Computed values

B1 gallium mononitride / LDA / cell volume (Z = 4) 73.32 Å³ / volume per atom 9.165 Å³
β-molybdenum digermanide / rev-vdW-DF2 / cell volume (Z = 2) 91.19 Å³ / volume per atom 15.20 Å³
LiK2Te2 (space group C2/m) / r²SCAN+rVV10 / cell volume (20 atoms) 686.0 Å³ / volume per atom 34.30 Å³
LiSbS3 (space group R3c) / r²SCAN / cell volume (hexagonal axes) 606.0 Å³ / number of formula units Z 6 / volume per atom 20.20 Å³
ordered Zr0.5Ti0.5Si2 (space group F222) / GGA-PBEsol / cell volume (24 atoms) 361.8 Å³ / volume per atom 15.07 Å³
Ta2Bi4O11 (space group P-1) / r²SCAN / cell volume 495.0 Å³ / number of atoms in the cell 34 / volume per atom 14.56 Å³
VLiO2 (space group I4_1/amd) / r²SCAN+U / cell volume 285.8 Å³ / number of atoms in the cell 32 / volume per atom 8.930 Å³
TiTaCoAl5 (space group P4/mmm) / r²SCAN (remark: not the ground state) / cell volume 122.9 Å³ / number of formula units Z 1
hafnium(IV) sulfide (space group P6_3/mmc) / PBE+D3(BJ) / cell volume (6 atoms) 128.3 Å³
Ge2Bi2S5 (space group Cm) / HSE / cell volume 458.7 Å³ / number of atoms in the cell 18
NbHfSrLiO6 (space group F-43m) / B1WC / cell volume 511.0 Å³ / number of formula units Z 4
InCsSe (space group Cmcm) / BEEF-vdW / cell volume 481.2 Å³ / number of formula units Z 4
NbW2S6 (space group Cm) / GFN1-xTB (tight binding) / cell volume (Z = 2) 297.8 Å³
AlGa2ScO6 (space group R3) / r²SCAN / cell volume (hexagonal axes) 294.1 Å³ / number of atoms in the cell 30
Na2HfSe3 (space group P-31m) / r²SCAN+rVV10 / cell volume 282.1 Å³ / number of formula units Z 2
Ga2Ni3Sr (space group P6/mmm) / r²SCAN / cell volume 93.72 Å³ / number of atoms in the cell 6
Ga2AlPSb2 (space group Cm) / HSE / cell volume (12 atoms) 313.8 Å³
RuLiAs (space group P-62m) / r²SCAN / cell volume 127.5 Å³ / number of atoms in the cell 9
chalcopyrite BeSnAs2 (space group I-42d) / HSE / cell volume 353.6 Å³ / number of atoms in the cell 16
KLiHI (space group P4mm) / PBE+D3(BJ) / cell volume 104.8 Å³ / number of formula units Z 1 / volume per atom 26.20 Å³
Mn2NbVO8 (space group P2/m) / MACE-MPA-0 (machine-learned potential) / cell volume 136.2 Å³ / number of atoms in the cell 12 / volume per atom 11.35 Å³
Rh5As4P (space group P2_1/c) / r²SCAN+rVV10 / cell volume 1246 Å³ / number of formula units Z 8 / volume per atom 15.58 Å³
Nb2WReSe8 (space group Pmm2) / r²SCAN+rVV10 / cell volume (12 atoms) 254.9 Å³
GaInMg2 (space group P4/mmm) / GGA-PBEsol / cell volume 82.05 Å³ / number of formula units Z 1